Computed values

Crystal, Symmetry, Theory, Inverse screening length [Å⁻¹]
Zn3SbBr3, Pm, a fit to the RPA's screening (on r2SCAN's bands), 1.13
ZnAl3TiN5, R3m, a fit to the RPA's screening (on r2SCAN's bands), 1.40
tetragonal BiOBr, P4/nmm, a fit to the RPA's screening (on r2SCAN's bands), 1.27
LiBaAs, P-6m2, a fit to the RPA's screening (on r2SCAN's bands), 1.15
Cs2AgBiF6, Fm-3m, a fit to the RPA's screening (on r2SCAN's bands), 1.30
La2ThO4Te, P4/mmm, a fit to the RPA's screening (on r2SCAN's bands), 1.34
Sr3NCl3, Pm-3m, a fit to the RPA's screening (on r2SCAN's bands), 1.22
GeCl3, R-3, a fit to the RPA's screening (on r2SCAN's bands), 1.21
anti-CdCl2-type Cs2O, -, a fit to the RPA's screening (on r2SCAN's bands), 1.17
SrMg2N2, P-3m1, a fit to the RPA's screening (on r2SCAN's bands), 1.30
Ag3PS4, I-42m, a fit to the RPA's screening (on r2SCAN's bands), 1.28
NaLi2Sb, I-4m2, a fit to the RPA's screening (on r2SCAN's bands), 1.07
Rb2NaP, P63/mmc, a fit to the RPA's screening (on r2SCAN's bands), 1.05
In2Se2S, R-3m, a fit to the RPA's screening (on r2SCAN's bands), 1.23
Sb3AsO6, P-1, a fit to the RPA's screening (on r2SCAN's bands), 1.29
NaTl2LuF6, Fm-3m, a fit to the RPA's screening (on r2SCAN's bands), 1.29